Calculated properties

r2SCAN meta-GGA gives Zn2InPN4 in No. 31 a K/μ of 2.03, a speed of sound (longitudinal) of 7.06 km s⁻¹, a S-wave velocity VS of 3.85 km s⁻¹, a Debye sound velocity vD of 4.29 km s⁻¹, a Debye characteristic temperature of 566 K and a κ_min of 1.6 W/m·K.

r2SCAN meta-GGA predicts that Pt5Ga in No. 12 (remark: metallic, and in good metals electrons carry most of the heat) has a K/μ of 5.03, a speed of sound (longitudinal) of 4.04 km s⁻¹, a S-wave velocity VS of 1.60 km s⁻¹, a Debye sound velocity vD of 1.81 km s⁻¹, a Debye characteristic temperature of 219 K and a κ_min of 0.66 W/m·K.

r2SCAN meta-GGA gives La4Pd3Pt in Pmm2 (remark: metallic, and in good metals electrons carry most of the heat) a K/μ of 3.89, a speed of sound (longitudinal) of 3.40 km s⁻¹, a S-wave velocity VS of 1.49 km s⁻¹, a Debye sound velocity vD of 1.68 km s⁻¹, a Debye characteristic temperature of 170 K and a κ_min of 0.41 W/m·K.

r2SCAN+rVV10 predicts that Ba7AgGa5Se15 in P31c has a K/μ of 2.28, a speed of sound (longitudinal) of 3.20 km s⁻¹, a S-wave velocity VS of 1.68 km s⁻¹, a Debye sound velocity vD of 1.88 km s⁻¹, a Debye characteristic temperature of 183 K and a κ_min of 0.39 W/m·K.

r2SCAN meta-GGA gives Sr3Sn4Bi in No. 140 (remark: metallic, and in good metals electrons carry most of the heat) a K/μ of 2.62, a speed of sound (longitudinal) of 2.89 km s⁻¹, a S-wave velocity VS of 1.45 km s⁻¹, a Debye sound velocity vD of 1.63 km s⁻¹, a Debye characteristic temperature of 152 K and a κ_min of 0.32 W/m·K.

r2SCAN meta-GGA gives Co3Si in No. 225 (remark: metallic, and in good metals electrons carry most of the heat) a K/μ of 2.20, a speed of sound (longitudinal) of 6.73 km s⁻¹, a S-wave velocity VS of 3.58 km s⁻¹, a Debye sound velocity vD of 4.00 km s⁻¹, a Debye characteristic temperature of 542 K and a κ_min of 1.6 W/m·K.

r2SCAN+rVV10 gives Sr4HfP4 in No. 218 a K/μ of 2.02, a speed of sound (longitudinal) of 4.47 km s⁻¹, a S-wave velocity VS of 2.44 km s⁻¹, a Debye sound velocity vD of 2.72 km s⁻¹, a Debye characteristic temperature of 265 K and a κ_min of 0.55 W/m·K.

r2SCAN meta-GGA gives Mn2Pt9Cu in No. 123 (remark: metallic, and in good metals electrons carry most of the heat) a K/μ of 2.73, a speed of sound (longitudinal) of 4.37 km s⁻¹, a S-wave velocity VS of 2.17 km s⁻¹, a Debye sound velocity vD of 2.43 km s⁻¹, a Debye characteristic temperature of 295 K and a κ_min of 0.80 W/m·K.

r2SCAN meta-GGA gives Ca2Ag in No. 140 (remark: metallic, and in good metals electrons carry most of the heat) a K/μ of 2.44, a speed of sound (longitudinal) of 3.73 km s⁻¹, a S-wave velocity VS of 1.92 km s⁻¹, a Debye sound velocity vD of 2.15 km s⁻¹, a Debye characteristic temperature of 204 K and a κ_min of 0.43 W/m·K.

r2SCAN meta-GGA predicts that Si in P21/m has a K/μ of 1.46, a speed of sound (longitudinal) of 8.83 km s⁻¹, a S-wave velocity VS of 5.28 km s⁻¹, a Debye sound velocity vD of 5.84 km s⁻¹, a Debye characteristic temperature of 633 K and a κ_min of 1.4 W/m·K. Experimentally, Si (Fd-3m) has a longitudinal speed of sound of 8.929 km/s (298 K, quasi-isotropic) and a transverse speed of sound of 5.33 km/s. Experimentally, Si (phase not stated) has a Debye temperature of 645 K (low-temperature value).

r2SCAN meta-GGA gives AlSiAs3 in Pnma a K/μ of 1.38, a speed of sound (longitudinal) of 5.65 km s⁻¹, a S-wave velocity VS of 3.43 km s⁻¹, a Debye sound velocity vD of 3.79 km s⁻¹, a Debye characteristic temperature of 413 K and a κ_min of 0.93 W/m·K.

r2SCAN meta-GGA predicts that SrAgZnGe2 in I-4m2 (remark: metallic, and in good metals electrons carry most of the heat) has a K/μ of 1.71, a speed of sound (longitudinal) of 4.27 km s⁻¹, a S-wave velocity VS of 2.44 km s⁻¹, a Debye sound velocity vD of 2.71 km s⁻¹, a Debye characteristic temperature of 294 K and a κ_min of 0.67 W/m·K.

r2SCAN meta-GGA gives Hf2NiP2 in No. 194 (remark: metallic, and in good metals electrons carry most of the heat) a K/μ of 1.88, a speed of sound (longitudinal) of 5.45 km s⁻¹, a S-wave velocity VS of 3.04 km s⁻¹, a Debye sound velocity vD of 3.39 km s⁻¹, a Debye characteristic temperature of 404 K and a κ_min of 1.0 W/m·K.

r2SCAN meta-GGA predicts that PrPd2Ge in Pnma (remark: metallic, and in good metals electrons carry most of the heat) has a K/μ of 3.21, a speed of sound (longitudinal) of 4.23 km s⁻¹, a S-wave velocity VS of 1.98 km s⁻¹, a Debye sound velocity vD of 2.23 km s⁻¹, a Debye characteristic temperature of 247 K and a κ_min of 0.63 W/m·K.

r2SCAN meta-GGA gives L21 Ni2CuSb (remark: metallic, and in good metals electrons carry most of the heat) a K/μ of 5.28, a speed of sound (longitudinal) of 4.67 km s⁻¹, a S-wave velocity VS of 1.82 km s⁻¹, a Debye sound velocity vD of 2.06 km s⁻¹, a Debye characteristic temperature of 261 K and a κ_min of 0.84 W/m·K.

r2SCAN meta-GGA gives SrLaAg2 in Fm-3m (remark: metallic, and in good metals electrons carry most of the heat) a K/μ of 2.32, a speed of sound (longitudinal) of 3.29 km s⁻¹, a S-wave velocity VS of 1.72 km s⁻¹, a Debye sound velocity vD of 1.93 km s⁻¹, a Debye characteristic temperature of 188 K and a κ_min of 0.40 W/m·K.

r2SCAN meta-GGA predicts that Y3RhB7 in No. 63 (remark: metallic, and in good metals electrons carry most of the heat) has a K/μ of 1.22, a speed of sound (longitudinal) of 7.92 km s⁻¹, a S-wave velocity VS of 4.96 km s⁻¹, a Debye sound velocity vD of 5.46 km s⁻¹, a Debye characteristic temperature of 715 K and a κ_min of 1.9 W/m·K.

r2SCAN meta-GGA gives MnCo in No. 221 (remark: metallic, and in good metals electrons carry most of the heat) a K/μ of 1.73, a speed of sound (longitudinal) of 6.65 km s⁻¹, a S-wave velocity VS of 3.80 km s⁻¹, a Debye sound velocity vD of 4.22 km s⁻¹, a Debye characteristic temperature of 558 K and a κ_min of 1.6 W/m·K.

r2SCAN meta-GGA predicts that Sr2Rh4InGa3 in P-4m2 (remark: metallic, and in good metals electrons carry most of the heat) has a K/μ of 3.19, a speed of sound (longitudinal) of 4.33 km s⁻¹, a S-wave velocity VS of 2.04 km s⁻¹, a Debye sound velocity vD of 2.29 km s⁻¹, a Debye characteristic temperature of 252 K and a κ_min of 0.64 W/m·K.

r2SCAN meta-GGA gives Sr2AuO3 in No. 71 (remark: metallic, and in good metals electrons carry most of the heat) a K/μ of 2.16, a speed of sound (longitudinal) of 4.64 km s⁻¹, a S-wave velocity VS of 2.49 km s⁻¹, a Debye sound velocity vD of 2.78 km s⁻¹, a Debye characteristic temperature of 328 K and a κ_min of 0.84 W/m·K.

r2SCAN+U gives CaMn4O6 in P21 a K/μ of 2.12, a speed of sound (longitudinal) of 6.77 km s⁻¹, a S-wave velocity VS of 3.65 km s⁻¹, a Debye sound velocity vD of 4.07 km s⁻¹, a Debye characteristic temperature of 542 K and a κ_min of 1.6 W/m·K.

r2SCAN+rVV10 gives NiSeCl in No. 59 (remark: metallic, and in good metals electrons carry most of the heat) a K/μ of 1.47, a speed of sound (longitudinal) of 3.76 km s⁻¹, a S-wave velocity VS of 2.25 km s⁻¹, a Debye sound velocity vD of 2.49 km s⁻¹, a Debye characteristic temperature of 277 K and a κ_min of 0.64 W/m·K.

r2SCAN meta-GGA predicts that DyPdGe in No. 44 (remark: metallic, and in good metals electrons carry most of the heat) has a K/μ of 2.14, a speed of sound (longitudinal) of 4.24 km s⁻¹, a S-wave velocity VS of 2.27 km s⁻¹, a Debye sound velocity vD of 2.54 km s⁻¹, a Debye characteristic temperature of 282 K and a κ_min of 0.68 W/m·K.

r2SCAN meta-GGA predicts that Ru2TaSn in I4/mmm (remark: metallic, and in good metals electrons carry most of the heat) has a K/μ of 2.28, a speed of sound (longitudinal) of 5.45 km s⁻¹, a S-wave velocity VS of 2.87 km s⁻¹, a Debye sound velocity vD of 3.20 km s⁻¹, a Debye characteristic temperature of 379 K and a κ_min of 0.98 W/m·K.